DFT results

formula & symmetry & system & method & result \\
\hline
Mn3Fe2RuNi3Ga3 & No. 44 & - & r2SCAN & DOS within ~0.4 eV of EF 0.565 states/eV per atom; spin polarization around the Fermi energy 51.62 %; highest phonon frequency at q = 0 for the cell used in the calculation 288.0 cm^-1; largest atomic spin magnetic moment 3.290 μB; enthalpy of mixing ΔH_mix from the F-43m end members MnRuNiGa and MnFeNiGa -3.010 meV per atom \\
Co2PdPtMn8 & C2/m & on the lattice of Co2PdPtNi8 & r2SCAN & DOS within ~0.4 eV of EF 0.984 states/eV per atom; spin polarization around the Fermi energy 34.89 %; largest atomic spin magnetic moment 3.038 μB \\
ordered TiS1.25Te0.75 & No. 156 & -1.2% uniaxial strain along [11-20] & r2SCAN+D3(BJ)-ATM & DOS within ~0.4 eV of EF 0.454 states/eV per atom; strain energy Es 0.941 meV per atom; uniaxial stress σ (positive in tension) -1.111 GPa \\
Pd3Cu2 & I4/mmm & - & r2SCAN+D3(BJ) & DOS within ~0.4 eV of EF 1.002 states/eV per atom \\
Y2Rh3Ge & R-3m & - & PBEsol & DOS within ~0.4 eV of EF 0.533 states/eV per atom \\
Mn8Al7As & No. 227 & far pair & PBEsol & DOS within ~0.4 eV of EF 0.974 states/eV per atom; spin polarization around the Fermi energy -75.55 %; net spin magnetic moment per cell 25.01 μB; largest atomic spin magnetic moment 1.915 μB \\
Sc2RuAl3 & No. 194 & - & r2SCAN & DOS within ~0.4 eV of EF 0.571 states/eV per atom \\
CdSc2Zn & P4/mmm & - & PBEsol & DOS within ~0.4 eV of EF 0.863 states/eV per atom; highest phonon frequency at q = 0 for the cell used in the calculation 226.3 cm^-1 \\
AgCu2 & No. 227 & - & BEEF-vdW & DOS within ~0.4 eV of EF 0.306 states/eV per atom \\
HfTiTe4 & P-3m1 & - & r2SCAN+D3(BJ) & DOS within ~0.4 eV of EF 0.370 states/eV per atom \\
Zr2VCr & No. 166 & - & r2SCAN & DOS within ~0.4 eV of EF 0.961 states/eV per atom; spin polarization around the Fermi energy -37.26 %; largest atomic spin magnetic moment 3.169 μB \\
RhCoNiAl3 & No. 156 & - & r2SCAN & DOS within ~0.4 eV of EF 0.298 states/eV per atom; spin polarization around the Fermi energy 30.61 %; largest atomic spin magnetic moment 1.086 μB \\